## I-42d AgAlS2(103) on I-42d CuInS2(103)
r2SCAN+rVV10 results
work of separation: 1.78 J/m²
shortest distance across: 2.27 Å
interface dipole: 0.66 eV